First-principles data

In3Lu4Ga (P4/mmm) was studied in r²SCAN, where its optical reflectivity at a wavelength of 589 nm equals 51.84 %, its real part of the complex refractive index at 589 nm equals 3.200, its 589 nm extinction coefficient equals 2.989, its real part of the complex refractive index at 193 nm equals 1.159 and its 193 nm extinction coefficient equals 2.201.
YZr2Au3 (P4/mmm, No. 123) was studied in GGA-PBEsol, where its optical reflectivity at a wavelength of 589 nm equals 55.28 %, its real part of the complex refractive index at 589 nm equals 1.476, its 589 nm extinction coefficient equals 2.659, its real part of the complex refractive index at 193 nm equals 1.919 and its 193 nm extinction coefficient equals 2.377.
Re2Ir3Zn (P4/mmm, No. 123) was studied in GGA-PBEsol, where its optical reflectivity at a wavelength of 589 nm equals 62.97 %, its real part of the complex refractive index at 589 nm equals 4.170, its 589 nm extinction coefficient equals 4.279, its real part of the complex refractive index at 193 nm equals 1.414 and its 193 nm extinction coefficient equals 2.580.
Within GGA-PBEsol, LaLuCu2O6 (R32, No. 155) is found to have an optical reflectivity at a wavelength of 589 nm of 41.12 %, a real part of the complex refractive index at 589 nm of 1.526, a 589 nm extinction coefficient of 1.996, a real part of the complex refractive index at 193 nm of 2.351 and a 193 nm extinction coefficient of 0.737.
ScAl2Ga6 (P6/mmm) was studied in GGA-PBEsol, where its optical reflectivity at a wavelength of 589 nm equals 83.36 %, its real part of the complex refractive index at 589 nm equals 2.166, its 589 nm extinction coefficient equals 6.485, its real part of the complex refractive index at 193 nm equals 0.244 and its 193 nm extinction coefficient equals 2.268.
Within rev-vdW-DF2, AlB3N3As (P-6m2, No. 187) is found to have an optical reflectivity at a wavelength of 589 nm of 27.57 %, a real part of the complex refractive index at 589 nm of 3.102, a 589 nm extinction coefficient of 0.552, a real part of the complex refractive index at 193 nm of 2.220 and a 193 nm extinction coefficient of 1.891.
Within GGA-PBEsol, Al2Ga2N2PAs (Amm2, No. 38) (superlattice, 1/1 stacking) is found to have an optical reflectivity at a wavelength of 589 nm of 26.15 %, a real part of the complex refractive index at 589 nm of 3.041, a 589 nm extinction coefficient of 0.379 and a 193 nm extinction coefficient of 2.543.
h-TiAl2 (+4.5% [001]/[010] shear strain) was studied in r²SCAN, where its optical reflectivity at a wavelength of 589 nm equals 55.96 %, its real part of the complex refractive index at 589 nm equals 3.237, its 589 nm extinction coefficient equals 3.384, its real part of the complex refractive index at 193 nm equals 1.465 and its 193 nm extinction coefficient equals 3.113.
Cu5AgP (P4/mmm, No. 123) was studied in GGA-PBEsol, where its optical reflectivity at a wavelength of 589 nm equals 64.51 %, its real part of the complex refractive index at 589 nm equals 1.990, its 589 nm extinction coefficient equals 3.673, its real part of the complex refractive index at 193 nm equals 1.207 and its 193 nm extinction coefficient equals 1.643.